Calculated properties

| Crystal | Symmetry | Functional | Result |
|---|---|---|---|
| δ-AuSn | P6_3/mmc, No. 194 | PET-MAD-S 1.6 (machine-learned potential) | unit cell volume 91.83 Å³; number of formula units Z 2 |
| La2Al2GeS8 | Cmc2_1, No. 36 | r²SCAN | unit-cell volume 1188 Å³; number of formula units Z 4 |
| CdZnTe2 | R3m, No. 160 | PET-OMat-S (machine-learned potential) | volume of the conventional unit cell (hexagonal axes) 394.7 Å³; number of formula units Z 3 |
| V7Te10 | C2/m, No. 12 | r²SCAN+rVV10 | cell volume V 821.1 Å³; number of atoms in the cell 34; volume per atom 24.15 Å³ |
| TiNbC2 | P4/mmm, No. 123 | PW91 | unit cell volume (4 atoms) 42.97 Å³ |
| valentinite (antimony trioxide) | - | r²SCAN | cell volume (Z = 4) 342.4 Å³ |
| MoAg | R-3m | MACE-MPA-0 (machine-learned potential) | volume of the conventional unit cell (hexagonal axes) 98.75 Å³; number of atoms in the cell 6; volume per atom 16.46 Å³ |
| CuPd3F9 | Cc, No. 9 | r²SCAN | cell volume V (52 atoms) 763.4 Å³ |
| Ga8SbAs7 | F-43m, No. 216 | r²SCAN | unit cell volume 1501 Å³; number of formula units Z 4 |
| Li3Ag5 | P3m1 | PBEsol | cell volume 131.9 Å³; number of atoms in the cell 8 |
| Ag2Cl | P-3m1, No. 164 | PET-OMAD-S (machine-learned potential) | unit-cell volume (Z = 1) 55.33 Å³ |
| tetragonal barium titanate | P4mm, No. 99 | PBEsol | unit cell volume 63.84 Å³; number of atoms in the cell 5 |
| Cs2TeBr4I2 | I4/mmm | LDA | unit cell volume (18 atoms) 651.6 Å³; volume per atom 36.20 Å³ |
| indium | R-3m, No. 166 | r²SCAN | unit cell volume (hexagonal axes) 79.09 Å³; number of atoms in the cell 3; volume per atom 26.36 Å³ |
| monocalcium aluminate | P2_1/m, No. 11 | B3LYP | volume of the conventional unit cell 147.1 Å³; number of atoms in the cell 14 |
| SbGaS2Te | Imm2, No. 44 | PET-MAD-S 1.6 (machine-learned potential) | cell volume 623.4 Å³; number of formula units Z 4; volume per atom 31.17 Å³ |
| NaV4O8 | P2_1/c, No. 14 | r²SCAN+U | volume of the unit cell (Z = 4) 552.2 Å³ |
| AgCu3In3 | I4mm, No. 107 | MACE-MPA-0 (machine-learned potential) | unit cell volume 251.6 Å³; number of atoms in the cell 14 |
| MnFeAlSi | Pmmm, No. 47 | r²SCAN | volume of the conventional unit cell (4 atoms) 49.32 Å³ |
| Mn5Au7 | C2/m, No. 12 | MACE-MPA-0 (machine-learned potential) | unit-cell volume 405.2 Å³; number of formula units Z 2 |
| 2H-WSe2 | P63/mmc | r²SCAN-L | unit cell volume 131.5 Å³; number of atoms in the cell 6 |
| Ag2CuSnSe4 | I-4 | MACE-MPA-0 (machine-learned potential) | cell volume V 422.4 Å³; number of formula units Z 2 |
| zinc germanium nitride | P2_1/c, No. 14 | PBEsol | unit cell volume (Z = 4) 192.8 Å³ |
| Cs3RbNp2Se6 | C2/m | r²SCAN+rVV10 | volume of the unit cell (24 atoms) 847.2 Å³ |
| LaZnSiSb | Imm2, No. 44 | r²SCAN+rVV10 | unit-cell volume (Z = 6) 564.5 Å³; volume per atom 23.52 Å³ |
| PbSi3C2Ge2 | P3m1, No. 156 | rev-vdW-DF2 | unit cell volume (8 atoms) 133.2 Å³ |
| TiRuPtZn | F-43m, No. 216 | PBEsol | unit cell volume (16 atoms) 223.2 Å³ |
| fcc argon | - | r²SCAN+D3(BJ) | unit cell volume (4 atoms) 148.5 Å³ |
| Zr2Nb3C2N3 | I4mm | MACE-MPA-0 (machine-learned potential) | cell volume (Z = 2) 233.9 Å³ |
| HfZrVSe6 | R3, No. 146 | r²SCAN+D3(BJ) | volume of the unit cell (hexagonal axes, Z = 3) 632.9 Å³ |
| YRh2Ga5 | Immm, No. 71 | r²SCAN | volume of the unit cell 276.8 Å³; number of formula units Z 2 |
| Co2PdNi9 | P4/mmm, No. 123 | EAM (force field) | volume of the conventional unit cell (12 atoms) 135.8 Å³; volume per atom 11.31 Å³ |